{"compound": "RaSr₂Se₃", "space_group": "No. 164", "method": "r2SCAN+D3(BJ)-ATM", "lowest optical phonon at the zone centre (negative if imaginary) [cm⁻¹]": 59.72, "mean electronic relative permittivity": 4.741, "long-wavelength refractive index (mean over directions)": 2.177, "birefringence (extraordinary less ordinary index)": 0.014}
{"compound": "RuPd₂NiSi₄", "space_group": "No. 6", "system": "ε = +1% along [010], all other strain components zero", "method": "r2SCAN", "mean distance to the nearest neighbour [Å]": 2.385, "shortest distance from Ru to its first shell of neighbours [Å]": 2.431, "longest distance from Ru to its first shell of neighbours [Å]": 2.514}
{"compound": "GaNb3N6", "space_group": "Cm", "method": "r2SCAN", "formation energy [eV per atom]": -0.79}
{"compound": "CmPoBr", "space_group": "P4/nmm", "method": "HSE06", "theoretical least direct gap [eV]": 0.66}
{"compound": "K₃FeTa₂O₉", "space_group": "No. 164", "method": "r2SCAN+U", "states at Fermi level with spin-orbit coupling [per eV per atom]": 0.33}
{"compound": "GaBi", "space_group": "No. 87", "system": "3 GPa", "method": "r2SCAN", "volume [Å³ per atom]": 24.7}
{"compound": "Zr8C3N3S2", "space_group": "P-3m1", "method": "r2SCAN", "states at the Fermi level [per eV per atom]": 0.27}
{"compound": "Ba₂AgCu", "space_group": "No. 2", "method": "HSE06", "density of states within about 0.4 eV of the Fermi level [states/eV per atom]": 0.614}
{"compound": "o-HfO₂", "space_group": "No. 29", "system": "zirconium–magnesium defect pair (Zr_Hf–Mg_Hf)", "method": "HSE06", "remark": "the host may rearrange around Mg_Hf(0)", "binding energy (positive if they attract) (Mg_Hf(0) + Zr_Hf(0) → Mg_Hf–Zr_Hf(0)) [eV]": 0.53}
{"compound": "Na/AlAs(110) interface", "method": "r2SCAN with HSE06 band edges", "remark": "this method failed a lab check: a barrier's change between two contacts on one III–V crystal; this method failed a lab check: a barrier's change between two nitrides or other such compounds on Si or Ge", "electron barrier [eV]": 0.736, "hole barrier [eV]": 1.26}
{"compound": "NaLi₂TiBr₆", "space_group": "No. 1", "method": "r2SCAN+U+rVV10", "net magnetic moment [μB per atom]": 0.10}
{"compound": "Ca₅PdGa₂", "space_group": "No. 140", "method": "r2SCAN", "reflectance (450 nm) [%]": 58, "reflectance (550 nm) [%]": 60, "reflectance (633 nm) [%]": 62, "reflectance (650 nm) [%]": 61}
{"compound": "periclase (MgO)", "system": "titanium at an interstitial site", "method": "DD-RSH-CAM", "remark": "further charges may be stable", "transition level above valence band (+2/+1) [eV]": 6.71, "transition level below conduction band (+2/+1) [eV]": 1.86}
{"compound": "Ag₂ZnSnS₄(001) on Si₃Ge(110) [diamond structure (100)]", "method": "r2SCAN+rVV10 with HSE06 band edges", "valence offset (film less substrate) [eV]": -1.01, "conduction offset (film less substrate) [eV]": -0.51}
{"compound": "Mg₄NiMn₃O₈", "space_group": "No. 166", "method": "r2SCAN+U", "shear modulus [GPa]": 100, "Young's modulus [GPa]": 250}
{"compound": "Ta2VPd9", "space_group": "P4/mmm", "method": "SevenNet-l3i5 (machine-learned potential)", "remark": "without LO-TO splitting", "highest zone-center phonon frequency [cm⁻¹]": 203}
{"compound": "Ga2AlPAs2", "space_group": "I-4m2", "method": "PET-OMat-S (machine-learned potential)", "remark": "without LO-TO splitting", "highest zone-center phonon frequency [cm⁻¹]": 377}
{"compound": "LaPt₃Al₂", "space_group": "No. 191", "method": "r2SCAN", "permittivity at 633 nm (ε1)": -3.4, "permittivity at 633 nm (ε2)": 11}
{"compound": "ordered Hg₀.₅Zn₀.₅Se", "space_group": "No. 122", "system": "valence-band holes", "method": "HSE06 + SOC", "Seebeck coefficient at 600 K (doping 1e+18 per cm³) [μV/K]": 587, "Seebeck coefficient at 600 K (doping 1e+19 per cm³) [μV/K]": 390, "Seebeck coefficient at 600 K (doping 1e+20 per cm³) [μV/K]": 206, "Seebeck coefficient at 600 K (doping 1e+21 per cm³) [μV/K]": 85}
{"compound": "Pt₃In/AlGaN₂(101̄0) interface", "method": "r2SCAN with HSE06 band edges", "remark": "this method failed its lab check", "electron barrier [eV]": 2.22, "hole barrier [eV]": 1.96}
{"compound": "CsRb₂Ir₃S₆", "space_group": "No. 8", "method": "HSE06", "theoretical smallest direct gap [eV]": 2.472}
{"compound": "Ti₃NbNi₁₂", "space_group": "No. 123", "method": "r2SCAN", "permittivity at 633 nm (ε1)": 3.4, "permittivity at 633 nm (ε2)": 55}
{"compound": "Mg₈PtGe₂", "space_group": "No. 12", "method": "r2SCAN", "plasma frequency [eV]": 3.37, "rms Fermi velocity [×10⁵ m/s]": 6.41, "resistivity times mean free path [×10⁻¹⁶ Ω m²]": 29.1, "lowest plasma frequency [eV]": 2.94, "highest plasma frequency [eV]": 3.82, "resistivity times mean free path along best axis [×10⁻¹⁶ Ω m²]": 23.4}
{"compound": "Mg₂ZnP₂", "space_group": "No. 156", "system": "300 K", "method": "r2SCAN", "frequency below which heat is carried in 100 nm grains (50%) [cm-1]": 77, "frequency below which heat is carried in 100 nm grains (90%) [cm-1]": 207}